First-principles data

hexagonal Sr₂Zn₂Sb₂O (space group P6₃/mmc)
functional: r2SCAN
bulk/shear modulus ratio: 1.59
compressional wave velocity: 4.27 km/s
transverse acoustic velocity: 2.50 km/s
average sound speed v_avg: 2.77 km/s
Debye characteristic temperature: 285 K
κph,min: 0.62 W m⁻¹ K⁻¹

LaRuGeSi (space group P21/m)
functional: r2SCAN
remark: metallic, and in good metals electrons carry most of the heat
bulk/shear modulus ratio: 2.01
compressional wave velocity: 5.25 km/s
transverse acoustic velocity: 2.87 km/s
average sound speed v_avg: 3.20 km/s
Debye characteristic temperature: 353 K
κph,min: 0.84 W m⁻¹ K⁻¹

InAlVF6 (space group P312)
functional: r2SCAN+U
bulk/shear modulus ratio: 3.11
compressional wave velocity: 4.13 km/s
transverse acoustic velocity: 1.96 km/s
average sound speed v_avg: 2.20 km/s
Debye characteristic temperature: 262 K
κph,min: 0.71 W m⁻¹ K⁻¹

rhombohedral La₈AsTe₄S₃ (space group R3̄m)
functional: r2SCAN+rVV10
remark: metallic, and in good metals electrons carry most of the heat
bulk/shear modulus ratio: 1.86
compressional wave velocity: 4.37 km/s
transverse acoustic velocity: 2.44 km/s
average sound speed v_avg: 2.72 km/s
Debye characteristic temperature: 261 K
κph,min: 0.53 W m⁻¹ K⁻¹

TiCuSiAs (space group P4/nmm)
functional: r2SCAN
remark: metallic, and in good metals electrons carry most of the heat
bulk/shear modulus ratio: 1.70
compressional wave velocity: 6.19 km/s
transverse acoustic velocity: 3.55 km/s
average sound speed v_avg: 3.95 km/s
Debye characteristic temperature: 481 K
κph,min: 1.2 W m⁻¹ K⁻¹

tetragonal Ca₃Ti₂O₇ (space group I4/mmm)
functional: r2SCAN
bulk/shear modulus ratio: 1.72
compressional wave velocity: 8.85 km/s
transverse acoustic velocity: 5.07 km/s
average sound speed v_avg: 5.63 km/s
Debye characteristic temperature: 732 K
κph,min: 2.0 W m⁻¹ K⁻¹

tetragonal La₅Sn₂OSe (space group P4/mmm)
functional: r2SCAN+rVV10
remark: metallic, and in good metals electrons carry most of the heat
bulk/shear modulus ratio: 2.19
compressional wave velocity: 4.04 km/s
transverse acoustic velocity: 2.15 km/s
average sound speed v_avg: 2.41 km/s
Debye characteristic temperature: 231 K
κph,min: 0.48 W m⁻¹ K⁻¹

monoclinic Mg₂PdAu₆ (space group C2/m)
functional: r2SCAN
remark: metallic, and in good metals electrons carry most of the heat
bulk/shear modulus ratio: 3.95
compressional wave velocity: 3.47 km/s
transverse acoustic velocity: 1.51 km/s
average sound speed v_avg: 1.70 km/s
Debye characteristic temperature: 197 K
κph,min: 0.55 W m⁻¹ K⁻¹

hexagonal Y₃Mg₃CuSn₂ (space group P6̄2m)
functional: r2SCAN
remark: metallic, and in good metals electrons carry most of the heat
bulk/shear modulus ratio: 1.53
compressional wave velocity: 4.95 km/s
transverse acoustic velocity: 2.93 km/s
average sound speed v_avg: 3.25 km/s
Debye characteristic temperature: 336 K
κph,min: 0.73 W m⁻¹ K⁻¹

trigonal Y₂GeCl₂ (space group P3̄m1)
functional: r2SCAN+rVV10
bulk/shear modulus ratio: 1.57
compressional wave velocity: 3.83 km/s
transverse acoustic velocity: 2.25 km/s
average sound speed v_avg: 2.49 km/s
Debye characteristic temperature: 250 K
κph,min: 0.53 W m⁻¹ K⁻¹

Ti5Co6Al (space group Immm)
functional: r2SCAN
remark: metallic, and in good metals electrons carry most of the heat
bulk/shear modulus ratio: 1.67
compressional wave velocity: 6.74 km/s
transverse acoustic velocity: 3.89 km/s
average sound speed v_avg: 4.32 km/s
Debye characteristic temperature: 546 K
κph,min: 1.5 W m⁻¹ K⁻¹

hexagonal HfNb₆Sn₆ (space group P6/mmm)
functional: r2SCAN
remark: metallic, and in good metals electrons carry most of the heat
bulk/shear modulus ratio: 1.51
compressional wave velocity: 5.06 km/s
transverse acoustic velocity: 3.00 km/s
average sound speed v_avg: 3.32 km/s
Debye characteristic temperature: 359 K
κph,min: 0.81 W m⁻¹ K⁻¹